DFT results

crystal	space group	functional	conventional cell volume [Å³]	number of formula units Z
GdSBr	P21/c	DFT-r2SCAN	321.8	4